* CdMn$_{5}$Cl$_{12}$ [C2/m]: r2SCAN+U+rVV10 hole mass within layers 2.0 m_e, hole density of states mass 4.0 m_e, effective density of valence states at 300 K 2e+20 per cm³, distance to the next valence band of its spin 0.00 eV, distance to the valence top of the other spin 0.09 eV
* C4H6CuO6 [P21/c]: r2SCAN+rVV10 hole mass within layers 7.2 m_e, hole density of states mass 8.3 m_e, effective density of valence states at 300 K 6e+20 per cm³, distance to the next valence band of its spin 0.00 eV, distance to the valence top of the other spin 0.08 eV
* BiCrBr$_{6}$ [C2]: r2SCAN+U+rVV10 hole mass within layers 3.0 m_e, hole density of states mass 3.2 m_e, effective density of valence states at 300 K 1.5e+20 per cm³, distance to the next valence band of its spin 0.40 eV, distance to the valence top of the other spin 0.18 eV
* CrI$_{2}$Br [C2/m]: r2SCAN+U+rVV10 hole mass within layers 1.3 m_e, hole density of states mass 1.1 m_e, effective density of valence states at 300 K 2.7e+19 per cm³, distance to the next valence band of its spin 0.48 eV, distance to the valence top of the other spin 0.15 eV
* FeNF$_{2}$ [C2/m]: r2SCAN+U+rVV10 hole mass within layers 11 m_e, hole density of states mass 14 m_e, effective density of valence states at 300 K 1.3e+21 per cm³, distance to the next valence band of its spin 0.03 eV, distance to the valence top of the other spin 1.56 eV